DFT results

[r2SCAN+rVV10 with HSE06 band edges] rhombohedral germanium(II) telluride, Si_Te, at the chemical potential limit most favorable to the defect (remark: further charges may be stable): defect formation energy of the 0 charge state for E_F at the valence band edge = 1.70 eV, defect formation energy of the -1 charge state for E_F at the valence band edge = 1.70 eV, defect formation energy of the -2 charge state for E_F at the valence band edge = 1.71 eV
[r2SCAN] Ba3Ti2Se6 in I4/mmm, on the lattice of Ba3Ti2S6 (remark: doubtful: the cells may be in different spin or electronic states, so their differences needn't come from the stated change): D(E) averaged from about 0.4 eV below to about 0.4 eV above E_F = 0.634 states/eV per atom
[r2SCAN] tetragonal intermetallic Sc6MgAl2 in P4_2/mnm, No. 136: DOS(E_F) = 0.81 per eV per atom
[r2SCAN] orthorhombic intermetallic TaNb2Mo2 in Cmcm, No. 63: density ρ = 10.97 g/cc, decomposition energy (negative if stable) = 9 meV per atom, cohesive energy E_c = 6.55 eV/atom, DOS at the Fermi level = 0.75 per eV per atom
[HSE06] tetragonal lithium scandium oxide in I4_1/amd, No. 141, Pr_Li (remark: 4f levels left out): trap level E_t − E_v (−/2−) = 5.63 eV, trap depth E_c − E_t (−/2−) = 0.13 eV
[HSE06] Ti3Hf in P63/mmc (remark: doubtful: it includes the strain energy of another functional's geometry): formation energy = 0.02 eV/atom
[r2SCAN] cubic erbium rhodium germanide (Er3Rh4Ge13) in Pm-3n, No. 223: formation energy = -0.52 eV/atom
[HSE06] α-diiron trioxide in R-3c, No. 167, O(1s) photoemission peak: E_B measured from E_VBM = 526.85 eV
[HSE06] amorphous La18.1Si15.3Ta5.9O37N23.7 (remark: a learned potential made the glass): computed bandgap energy with band tails included = 3.827 eV
[OFR2] Hf2Ir6C in Fm-3m (remark: doubtful: it includes the strain energy of another functional's geometry): formation energy = -0.67 eV/atom
[HSE06] m-zirconium(IV) oxide, F_O: trap level E_t − E_v (+/0) = 5.07 eV, trap depth E_c − E_t (+/0) = 0.14 eV
[r2SCAN] stannite copper cadmium tin sulphide: mean linear thermal expansivity at 1000 K = 10.6 ×10⁻⁶ K⁻¹, mean linear thermal expansivity at 1300 K = 10.7 ×10⁻⁶ K⁻¹
[r2SCAN] Ta3P4 in Immm: formation energy = -0.68 eV/atom
[r2SCAN+SOC] triclinic W2Ca2SrBa3O12 in P1, No. 1, electron carriers: S at carrier concentration 1e+18 cm⁻³ and T = 300 K = -600 uV/K, S at carrier concentration 1e+19 cm⁻³ and T = 300 K = -404 uV/K, S at carrier concentration 1e+20 cm⁻³ and T = 300 K = -219 uV/K, S at carrier concentration 1e+21 cm⁻³ and T = 300 K = -74 uV/K
[PBEsol] rhombohedral TiPbZnMgO6 in R3, No. 146: electron band mass = 0.44 m₀
[HSE06] triclinic lithium silver nickel fluoride (Li2AgNiF6) in P1, No. 1: computed band gap = 2.25 eV
[OFR2] monoclinic SmNaP2S6 in P2_1/c, No. 14: length of lattice vector a = 11.589 Å, length of lattice vector b = 7.299 Å, lattice constant c = 10.999 Å, interaxial angle β = 111.81 °
[r2SCAN] orthorhombic vanadium iridium germanide (V12IrGe3) in Pmmm, No. 47: maximum ρλ over the transport axes = 18.1 ×10⁻¹⁶ Ω m²
[r2SCAN] tetragonal intermetallic V5Mo4Au in P4/mmm, No. 123: spectral extent of optical hyperbolicity = 0.00 eV, ⟨ε_2^inter⟩ (800–2500 nm) = 66
[r2SCAN] tetragonal intermetallic YZrRu2 in P4/mmm, No. 123: formation energy = -0.55 eV/atom
[r2SCAN] La5Y2In4 in P2/m: lanthanum 5d occupation number per atom = 2.2, DOS-weighted average of E − E_F over occupied La 5d states = -1.26 eV, lanthanum 4f occupation number per atom = 0.1, DOS-weighted average of E − E_F over occupied La 4f states = -0.83 eV, yttrium 4d occupation number per atom = 2.1, DOS-weighted average of E − E_F over occupied Y 4d states = -1.66 eV
[r2SCAN+rVV10] monoclinic ReCs2Br4Cl2 in C2/m, No. 12: magnitude of the spin contribution to the rhenium magnetic moment in the presence of SOC = 1.77 Bohr magnetons
[r2SCAN+rVV10 with HSE06 band edges] Pna21 MgGeN2(010) on I41/a SrMoO4(001): valence band lineup (MgGeN2 measured from SrMoO4) = 1.28 eV, conduction band lineup (MgGeN2 measured from SrMoO4) = 0.26 eV
[MACE-MPA-0 (machine-learned potential)] rhombohedral lithium iridium gold oxide (LiIr2AuO6) in R3, No. 146: Voigt–Reuss–Hill shear modulus = 45.31 GPa, Young's modulus (Voigt–Reuss–Hill average) = 124.8 GPa, C11 = 248.9 GPa, C12 = 154.6 GPa, C13 = 141.3 GPa, C33 = 182.2 GPa